* NaTl-type lithium aluminide (111): r2SCAN work function Φ 3.18 eV
* trigonal Ta2C(0001) deposited on rhombohedral InSe(0001), fit 2: r2SCAN+rVV10 shortest film–substrate distance 2.50 angstrom, dipole potential step across the interface -0.253 eV
* tetragonal cadmium manganite (space group I41/amd), at 600 K: r2SCAN+U phonon thermal conductivity along the a axis 5.4 W/(m·K), lattice thermal conductivity along the b axis 5.4 W/(m·K), phonon thermal conductivity parallel to c 2.6 W/(m·K)
* monoclinic Ag3Sb2F18 (space group P21/c): r2SCAN+rVV10 energy offset ΔE to the next same-spin valence band 0.17 eV
* tetragonal uranium platinum carbide (U2PtC2) (space group I4/mmm): r2SCAN worst-axis ρ0λ 50.9 ×10⁻¹⁶ Ω m², current spin polarisation P -39 %
* W/Si(001) stack: r2SCAN with HSE06 band edges electron Schottky barrier 0.441 eV, hole Schottky barrier 0.678 eV [lab value: W on Si: Schottky barrier for electrons 0.65 eV (300 K, chemically prepared surface, C-V), Schottky barrier for holes 0.45 eV (p-type Si)]
* monoclinic La6P3SeS2 (space group C2/m): r2SCAN+rVV10 stiffness coefficient c44 79.8 GPa, stiffness coefficient c55 37.7 GPa, stiffness coefficient c66 33.4 GPa, stiffness coefficient c15 22.3 GPa, stiffness coefficient c25 -11.3 GPa, stiffness coefficient c35 -8.2 GPa
* triclinic GeSi15 (space group P-1): r2SCAN electron effective mass at 27° from the normal to the ab plane 0.29 m_e, effective mass of electrons at an angle of 21° to the crystallographic b axis 0.29 m_e, electron effective mass m* parallel to the reciprocal axis a* 0.29 m_e
* Cd5SeS4 (space group R3m), Fe on Cd's site, site 3a at 0 0 0, in the growth that favours it most: r2SCAN+rVV10 with HSE06 band edges defect formation energy of the +1 charge state for EF at the valence band edge -0.60 eV, defect formation energy of the 0 charge state for EF at the valence band edge 0.30 eV, defect formation energy of the -1 charge state for EF at the valence band edge 2.66 eV
* triclinic hafnium zirconium oxide (Hf7ZrO16) (space group P1), (010)-oriented surface: r2SCAN specific surface energy 1.44 J m-2
* orthorhombic intermetallic CaPdPb (space group Pnma): r2SCAN stiffness coefficient c44 26.6 GPa, stiffness coefficient c55 14.9 GPa, stiffness coefficient c66 19.1 GPa
* VPd2/F-terminated diamond(001) stack: r2SCAN with HSE06 band edges (remark: this method failed its lab check) electron Schottky barrier 1.24 eV, hole Schottky barrier 4.05 eV
* tetragonal Cu2GeO4 (space group I41/amd), temperature: 300: Boltzmann equation in PET-MAD, on a structure that the potential relaxed and DFT didn't wave-like tunneling fraction of κL at 300 K from the Boltzmann transport equation with a machine learning potential 3.63 %, 4-phonon scattering normalised by total scattering for heat-transporting modes at 300 K (phonon Boltzmann equation, MLFF) 7.8 %, phonon mean free path at 50% cumulative lattice thermal conductivity at 300 K (BTE, machine-learning potential) 43.7 nm, κph(300 K) along a from Boltzmann transport with a machine-learned force field 18.42 W/(m·K), lattice thermal conductivity κb at 300 K from BTE calculations with an ML potential 18.42 W/(m·K), c-axis lattice thermal conductivity at 300 K from the Boltzmann transport equation with a machine-learned potential 4.38 W/(m·K)
* gunningite (ZnSO4·H2O), at 300 K: r2SCAN phonon frequency below which 50% of the heat is carried 63 cm^-1
* monoclinic scandium palladium germanide (Sc2PdGe) (space group P21/m): r2SCAN (remark: metallic, and in good metals electrons carry most of the heat) B/G 1.94, longitudinal wave velocity 5.43 km/s, transverse acoustic velocity 3.00 km/s, average speed of sound 3.35 km/s, Debye temperature (ΘD) 373 K, glass limit of κ_lat 0.89 W/(m·K)
* tetragonal K2FeP2O7 (100) (space group P-421m), O-terminated, with K beneath: r2SCAN+U outward relaxation of surface O atoms relative to the slab center -0.09 angstrom